DFT results

A vacancy on the C sublattice next to O on the C site in 4H-carborundum was studied in DFT-HSE06, where its pair binding energy ((O_{C}–V_{C})•••• formed from O_{C}•• + V_{C}••, positive means attraction) equals -1.59 eV, its pair binding energy ((O_{C}–V_{C})•• formed from O_{C}•• + V_{C}×, positive means attraction) equals 1.27 eV, its pair binding energy ((O_{C}–V_{C})• formed from O_{C}• + V_{C}×, positive means attraction) equals 2.10 eV, its pair binding energy ((O_{C}–V_{C})× formed from O_{C}× + V_{C}×, positive means attraction) equals 2.74 eV and its pair binding energy ((O_{C}–V_{C})′ formed from O_{C}× + V_{C}′, positive means attraction) equals 2.44 eV.

Interstitial K next to Mg on the Si site in α-quartz silicon(IV) oxide [P3_221] was studied in DFT-HSE06 (remark: the host may rearrange around Mg_Si(0)), where its pair binding energy (neutral pair from neutral constituents, positive means attraction) equals 7.16 eV.

Interstitial H next to Al on the Zr site in monoclinic zirconium(IV) oxide [P2_1/c] was studied in DFT-HSE06 (remark: the host may rearrange around Al_Zr–H_i(+2); the host may rearrange around Al_Zr(+1)), where its pair binding energy ((Al_{Zr}–H_{i})•• formed from Al_{Zr}• + H_{i}•, positive means attraction) equals 0.09 eV.

Within DFT-HSE06, Cd on Ga's site next to interstitial F in wurtzite GaN [P63mc] (remark: Cd_Ga–F_i can rearrange into a lower defect; F_i can rearrange into a lower defect) is found to have a pair binding energy (E_F = E_v + E_g/2, positive means attraction) of -0.17 eV, a pair binding energy (n-type limit, E_F = E_c, positive means attraction) of -0.17 eV and a pair binding energy (neutral pair from neutral constituents, positive means attraction) of 0.84 eV.

Sr on the Hf site next to Sn on the Hf site in m-hafnium(IV) oxide was studied in PBE0 (remark: the host may rearrange around Sn_Hf–Sr_Hf(0); the host may rearrange around Sr_Hf(0)), where its pair binding energy ((Sn_{Hf}–Sr_{Hf})× formed from Sn_{Hf}× + Sr_{Hf}×, positive means attraction) equals 0.43 eV.

A vacancy on the Cu sublattice next to Cl on the O site in cuprite (red copper oxide) was studied in DFT-HSE06 (remark: the host may rearrange around v_Cu(0)), where its pair binding energy (p-type limit, E_F = E_v, positive means attraction) equals 1.67 eV and its pair binding energy (neutral pair from neutral constituents, positive means attraction) equals 3.07 eV.

Ga on Al's site next to interstitial H in theta-Al2O3 [C2/m] was studied in PBE0, where its pair binding energy ((Ga_{Al}–H_{i})• formed from Ga_{Al}× + H_{i}•, positive means attraction) equals 0.04 eV and its pair binding energy ((Ga_{Al}–H_{i})′ formed from Ga_{Al}× + H_{i}′, positive means attraction) equals 0.07 eV.

A vacancy on the In sublattice next to Sn on the In site in bixbyite diindium trioxide was studied in DFT-HSE06 (remark: the host may rearrange around Sn_In–v_In(+2); v_In(+2) can rearrange into a lower defect; the host may rearrange around v_In(+2)), where its pair binding energy (Fermi level at the host's own trapped hole's level, positive means attraction) equals -0.27 eV.

Interstitial H next to a vacancy on the Hf sublattice in ordered Hf0.5Zr0.5O2 [Pc] (an ordered alloy) was studied in DFT-HSE06 (remark: the host may rearrange around v_Hf–H_i(+2); a lower state of v_Hf–H_i(+2) may be missing; v_Hf(0) can rearrange into a lower defect; the host may rearrange around v_Hf(0); v_Hf can rearrange into a lower defect), where its pair binding energy (Fermi level at the host's own trapped hole's level, positive means attraction) equals 1.60 eV.

Within DFT-HSE06, F on O's site next to Y on Ge's site in α-quartz GeO2 [P3121] (remark: Y_Ge can rearrange into a lower defect) is found to have a pair binding energy (E_F = E_v + E_g/2, positive means attraction) of 1.96 eV, a pair binding energy (n-type limit, E_F = E_c, positive means attraction) of 0.20 eV and a pair binding energy (neutral pair from neutral constituents, positive means attraction) of 4.90 eV.

Within DFT-HSE06, Hf on the Al site next to F on the O site in rhombohedral perovskite lanthanum aluminium oxide is found to have a pair binding energy ((F_{O}–Hf_{Al})•• formed from F_{O}• + Hf_{Al}•, positive means attraction) of -0.57 eV.

Within DFT-r2SCAN, interstitial H next to F on the O site in hafnium(IV) silicate (HfSiO4) [I4_1/amd] is found to have a pair binding energy ((F_{O}–H_{i})•• formed from F_{O}• + H_{i}•, positive means attraction) of -0.26 eV and a pair binding energy ((F_{O}–H_{i})× formed from F_{O}• + H_{i}′, positive means attraction) of 1.35 eV.

Within DFT-HSE06, a vacancy on the Si sublattice next to P on the Si site in zircon (ZrSiO4) (remark: the host may rearrange around P_Si–v_Si(+2); P_Si–v_Si can rearrange into a lower defect; a lower state of P_Si–v_Si(+2) may be missing; v_Si(0) can rearrange into a lower defect; the host may rearrange around v_Si(0); v_Si can rearrange into a lower defect) is found to have a pair binding energy ((P_{Si}–V_{Si})•• formed from P_{Si}• + V_{Si}× + h⁺, positive means attraction) of 1.06 eV.

Y on the Al site next to O on the N site in 2H-aluminium nitride was studied in DFT-HSE06, where its pair binding energy ((O_{N}–Y_{Al})• formed from O_{N}• + Y_{Al}×, positive means attraction) equals 0.56 eV and its pair binding energy ((O_{N}–Y_{Al})′ formed from O_{N}′ + Y_{Al}×, positive means attraction) equals 0.83 eV.

A substitutional Bi dopant next to a substitutional Bi dopant in diamond cubic elemental silicon was studied in DFT-HSE06, where its pair binding energy (p-type limit, E_F = E_v, positive means attraction) equals -0.45 eV, its pair binding energy (E_F = E_v + E_g/2, positive means attraction) equals -0.45 eV, its pair binding energy (n-type limit, E_F = E_c, positive means attraction) equals 0.14 eV and its pair binding energy (neutral pair from neutral constituents, positive means attraction) equals 0.14 eV.

Within DFT-HSE06, Ga on the Zn site next to Cu on the Zn site in wurtzite zinc monoxide is found to have a pair binding energy (p-type limit, E_F = E_v, positive means attraction) of -0.11 eV, a pair binding energy (E_F = E_v + E_g/2, positive means attraction) of 0.08 eV, a pair binding energy (n-type limit, E_F = E_c, positive means attraction) of 0.33 eV and a pair binding energy (neutral pair from neutral constituents, positive means attraction) of 0.33 eV.